Simulation summary

[r2SCAN meta-GGA] orthorhombic InRuLa (Pnma): unscreened Drude plasma frequency ħω_p = 2.92 eV, smallest eigenvalue of the unscreened plasma frequency tensor = 2.41 eV, energy of the lowest-lying plasmon = 12.87 eV, solar absorptance α_s (opaque) = 41 %, luminous transmittance of a 10 nm thick film = 19 %, width of the hyperbolic frequency range = 0.00 eV
[r2SCAN meta-GGA] orthorhombic In₃AgMg₂ (Pmm2): unscreened Drude plasma frequency ħω_p = 7.91 eV, smallest eigenvalue of the unscreened plasma frequency tensor = 7.08 eV, energy of the lowest-lying plasmon = 10.84 eV, plasmonic figure of merit −ε′/ε″ at 633 nm = 1.6, solar absorptance α_s (opaque) = 14 %, luminous transmittance of a 10 nm thick film = 19 %
[r2SCAN meta-GGA] hexagonal Ir₃Co (P6₃/mmc): unscreened Drude plasma frequency ħω_p = 5.65 eV, plasmonic figure of merit −ε′/ε″ at 633 nm = 0.26, solar absorptance α_s (opaque) = 29 %, luminous transmittance of a 10 nm thick film = 10 %, width of the hyperbolic frequency range = 0.00 eV, ⟨ε_2^inter⟩ (800–2500 nm) = 67
[r2SCAN meta-GGA] tetragonal AuMgCa (P4/nmm): unscreened Drude plasma frequency ħω_p = 5.42 eV, smallest eigenvalue of the unscreened plasma frequency tensor = 4.10 eV, energy of the lowest-lying plasmon = 4.18 eV, photon-energy span of the clear window above the plasmon = 0.00 eV, plasmonic figure of merit −ε′/ε″ at 633 nm = 0.81, solar absorptance α_s (opaque) = 28 %
[r2SCAN meta-GGA] tetragonal Zn₇PtCa₂ (P4̄m2): unscreened Drude plasma frequency ħω_p = 5.78 eV, smallest eigenvalue of the unscreened plasma frequency tensor = 3.67 eV, energy of the lowest-lying plasmon = 10.81 eV, plasmonic figure of merit −ε′/ε″ at 633 nm = 2.0, solar absorptance α_s (opaque) = 21 %, luminous transmittance of a 10 nm thick film = 38 %
[r2SCAN meta-GGA] tetragonal AlCr₃V₄ (P4/mmm): unscreened Drude plasma frequency ħω_p = 3.57 eV, smallest eigenvalue of the unscreened plasma frequency tensor = 3.48 eV, energy of the lowest-lying plasmon = 18.20 eV, solar absorptance α_s (opaque) = 43 %, luminous transmittance of a 10 nm thick film = 14 %, width of the hyperbolic frequency range = 0.00 eV
[r2SCAN meta-GGA] hexagonal Ru₁₂Y₂Si₇ (P6̄): unscreened Drude plasma frequency ħω_p = 2.01 eV, smallest eigenvalue of the unscreened plasma frequency tensor = 1.25 eV, energy of the lowest-lying plasmon = 20.74 eV, solar absorptance α_s (opaque) = 40 %, luminous transmittance of a 10 nm thick film = 20 %, width of the hyperbolic frequency range = 0.00 eV